Mg3CdRh2 in No. 65 by PBEsol → cell volume V 192.9 Å³, number of formula units Z 2
GaBP2 in No. 115 by PET-OMat-S (machine-learned potential) → unit cell volume 63.68 Å³, number of formula units Z 1
Ta3Li11O12F2 in No. 12 by r²SCAN+rVV10 → conventional cell volume 997.9 Å³, number of formula units Z 4
W2YbKO8 in No. 15 by BLYP → cell volume V 675.4 Å³, number of atoms in the cell 48